| Compound | Symmetry | Functional | Remark | Result |
|---|---|---|---|---|
| B-type Yb2O3 | - | r²SCAN+rVV10 | the magnetic order is undecided | net magnetic moment 2.0 μB/formula unit |
| monoclinic CrTiLiNaSe4 | P2/m, #10 | DFT-HSE06 | another spin order may be lower | net moment per formula unit 4.0 μB |
| monoclinic Ti7O11 | C2/m, #12 | DFT-r2SCAN | the magnetic order is undecided | magnetic moment per formula unit 0.00 μB |
| orthorhombic FeSr2O3 | Immm, #71 | TM | other calculations of this phase find no net moment | magnetic moment per formula unit 2.85 μB |